DFT results

Co3O4 in Fd-3m by r2SCAN+U => net spin moment 0.00 Bohr magnetons per atom